Calculations on In2Al2SbAs3 [P-4m2] (+1.5% uniaxial strain along [001]) with HSE06 yield a volume per atom of 27.1 A^3/atom.
Calculations on FeNi6Rh [P4/mmm] with r²SCAN yield a volume per atom of 11.2 A^3/atom.
With LDA, we obtain for LiTiPtTl [F-43m] a volume per atom of 15.5 A^3/atom.
With rigid-ion Morse (force field), we obtain for Sr5BaSi2O10 [Fmm2] ((001) in-plane biaxial strain of -2.4%) a volume per atom of 14.9 A^3/atom.
Calculations on PaY2K2Se6 [C2/m] with r2SCAN+rVV10 yield a volume per atom of 31.3 A^3/atom.
Calculations on ZrVC [Cmmm] with PET-MAD-S 1.6 (machine-learned potential) yield a volume per atom of 13.9 A^3/atom.
With r²SCAN, we obtain for Cm4Si3S12 [R3c] a volume per atom of 21.8 A^3/atom.
With r²SCAN, we obtain for BaTm2O4 [Cmcm] a volume per atom of 15.1 A^3/atom.
With r²SCAN, we obtain for GaMn3Cr2 [P4/mmm] a volume per atom of 14.4 A^3/atom.
Calculations on Rb2TlTaS4 [I-4] with r2SCAN+rVV10 yield a volume per atom of 33.3 A^3/atom.
With PBEsol, we obtain for Al4V4Nb3Ta [Pmm2] ((001) in-plane biaxial strain of +1%) a volume per atom of 15.4 A^3/atom.
Calculations on Bi2YSbTe6 [Pm] with r2SCAN+rVV10 yield a volume per atom of 34.6 A^3/atom.